Calculated properties

Formula  Space group  Functional  Result
CsRbBi2F8  C2  DFT-LDA  unit-cell volume 436.2 Å³; number of formula units Z 2
Pt6SnPb5  R32  PET-MAD-S 1.6 (machine-learned potential)  unit-cell volume (hexagonal axes, 36 atoms) 797.8 Å³
Ti3Mo3Cu7  R3m  EAM (force field)  unit-cell volume (hexagonal axes) 549.4 Å³; number of formula units Z 3; volume per atom 14.09 Å³
AlB2-type TbB2  -  DFT-LDA  unit-cell volume 34.98 Å³; number of formula units Z 1; volume per atom 11.66 Å³
cubic Mg2AlNbO6  Fm-3m, No. 225  revTPSS  unit-cell volume 444.5 Å³; number of formula units Z 4
monoclinic Ga5AlP3As3  Pm, No. 6  PET-OMAD-S+D3(BJ) (machine-learned potential)  unit-cell volume 249.3 Å³; number of atoms in the cell 12
chalcopyrite CuInSe2  I-42d, No. 122  GGA-PBEsol  unit-cell volume 386.2 Å³; number of atoms in the cell 16
epsilon-VO(PO4)  Cc, No. 9  r2SCAN meta-GGA  unit-cell volume (Z = 4) 327.3 Å³; volume per atom 11.69 Å³